* Co<sub>6</sub>Ni<sub>6</sub>H<sub>5</sub> [P-3m1], double counting: fixed, bands: r2scan, kelvin: 600: r2SCAN+DMFT at 600 K with a fixed double counting magnetic ions' share of the states at the poorer edge of the gap by DMFT, taken as 0 if there is no gap or a wide band sets it 0.00 %
* Si2ON2 [Cmc21], Na on Si's site: r2SCAN with HSE06 band edges emission width at 300 K (electron capture at charge -2) 0.75 eV
* Ag3Hg2In3Te8 [P-4], at 300 K: r2SCAN+rVV10 frequency below which heat is carried in 100 nm grains (50%) 30 cm-1, frequency below which heat is carried in 100 nm grains (90%) 76 cm-1
* LiSrAmTeO6 [Pc]: r2SCAN shifted to the HSE06 gap refractive index at long wavelengths 1.90, electronic permittivity 3.61, refractive index at 589 nm 1.94, birefringence at long wavelengths 0.014, birefringence at 589 nm 0.018, Abbe number 25
* CuAg<sub>8</sub> [C2/m]: DFT (r2SCAN) states at the Fermi level per eV per atom of its element (Cu 3d) 0.084, states at the Fermi level per eV per atom of its element (Ag 4d) 0.039
* Mg<sub>2</sub>Cd<sub>3</sub>TeS<sub>4</sub> [I-4m2]: r2SCAN+rVV10 and r2SCAN electron Frohlich coupling 0.624, electron polaron binding 23 meV, electron polaron mass 0.21 m_e
* Nb<sub>4</sub>GeC<sub>3</sub> [P6<sub>3</sub>/mmc]: DFT (r2SCAN) interband ε2 (3 eV) 16, interband ε2 (5 eV) 11
* Cs<sub>8</sub>ZnIn<sub>10</sub> [P4/nnc], temperature: 300: DFT (r2SCAN) lattice thermal conductivity along c at 300 K by the Boltzmann equation in r2SCAN 0.23 W/(m K)
* Rb<sub>2</sub>HgBrCl<sub>3</sub> [Immm]: r2SCAN+rVV10 electrons per atom (filled shells, Cl 3p) 5.7, band centre from the valence band top (filled shells, Cl 3p) -1.87 eV
* w-AlN, pair made of Zn incorporated on the Al sublattice and a N vacancy: hybrid DFT (HSE06) (remark: shallow levels aren't counted) highest stable charge 2 e, lowest stable charge -2 e
* C30H22Co2N4O10 [P-1]: r2SCAN+rVV10 shear modulus 14.2 GPa, Young's modulus 37.7 GPa, Poisson ratio 0.32, density 1.96 g/cm³, hydrostatic bulk modulus 20.5 GPa, universal anisotropy index 11
* Tl2UTe2Br2 [P-1]: r2SCAN+rVV10 sizes of spin moments (with spin-orbit coupling, U) 1.84 μB